Simulation summary

* C<sub>6</sub>H<sub>11</sub>ClNO<sub>2</sub>Rh [P-1, No. 2]: r2SCAN+rVV10 2p orbital population per C atom (occupied states) 2.8, mean energy of the filled carbon 2p states measured from the valence band edge -5.13 eV, 2p orbital population per O atom (occupied states) 4.4, mean energy of the filled oxygen 2p states measured from the valence band edge -6.58 eV, 3p orbital population per Cl atom (occupied states) 5.6, mean energy of the filled chlorine 3p states measured from the valence band edge -1.99 eV
* Ba3Ir2O9 [R-3c]: a learned potential, on slabs that it relaxed and DFT didn't area-weighted surface energy of the Wulff shape (MLIP-relaxed slabs, no DFT relaxation) 0.66 J m⁻², Wulff area fraction of the main facet family from slabs relaxed with a machine-learning potential but not with DFT 62 %, flatness of the Wulff construction from slabs optimized with a machine-learned interatomic potential and not with DFT 1.28, elongation of the Wulff construction from slabs optimized with a machine learning interatomic potential but not with DFT 1, Wulff shape sphericity (MLIP-relaxed slabs, no DFT relaxation) 0.90
* MnSbSe<sub>4</sub> [P2/m, No. 10]: r2SCAN + SOC spin magnetisation 0.22 T
* K<sub>2</sub>SiP<sub>2</sub> [Ibam, No. 72], for T = 600 K: r2SCAN+rVV10 frequency below which phonons contribute 50% of κ<sub>L</sub> 60 cm-1, frequency below which phonons contribute 90% of κ<sub>L</sub> 291 cm-1
* Ba<sub>3</sub>PoO<sub>6</sub> [P2<sub>1</sub>/c, No. 14]: r2SCAN + SOC valence-band spin-splitting energy 0.00 meV, α (VB spin splitting) 0.00 eV Å, CB spin splitting 0.00 meV, k-linear conduction-band spin-splitting coefficient 0.00 eV Å
* amorphous SiC<sub>4</sub> (3.013 g/cm3): r2SCAN+rVV10 (remark: a learned potential made the glass; this method failed its lab check; its conductivities tend to be low) diffuson thermal conductivity (Allen-Feldman) at 300 K 1.42 W m⁻¹ K⁻¹, coefficient of thermal diffusivity at 300 K 0.661 mm²/s
* SrBi2InO6 [R3]: HSE06 largest absolute integrated magnetization in any O atomic sphere 0.15 μ_B, largest absolute integrated magnetization in any Bi atomic sphere 0.12 μ_B
* KPuO<sub>4</sub> [C2/c, No. 15]: r²SCAN conduction-band density-of-states effective mass 6.8 m0, effective density of states at the conduction band edge at 300 K 4.5e+20 cm^-3, energy offset of the next same-spin conduction band 0.06 eV, hole effective mass 10 m0, hole density-of-states effective mass 11 m0, valence-band effective DOS at 300 K 8.7e+20 cm^-3